DFT results

Formula	Symmetry	System	Functional	Remark	Magnetic moment [μB/atom]
In3AgP2Te2	P-4m2	-	r2SCAN+rVV10	-	0.00
barium magnesium tin oxide (BaMgSn2O6)	C2/m	-	DFT (r2SCAN)	-	0.00
Fe9O14	P21/c	-	r2SCAN+U	-	0.00
barium calcium chloride (BaCa2Cl6)	P-31m	-	r2SCAN+rVV10	-	0.00
neodymium zirconium oxide (Nd2Zr3O9)	P-1	-	DFT (r2SCAN)	4f moments left out	0.00
rubidium magnesium zinc fluoride (Rb2MgZnF6)	P4/mmm	-	DFT (r2SCAN)	-	0.00
Hf2CrRh	P4/mmm	(110) surface, 4.5 Å film	hybrid DFT (HSE06)	-	0.85
iron scandium aluminum nitride (Fe6ScAlN)	P4/mmm	2 + 2 superlattice	DFT-PBEsol	-	0.97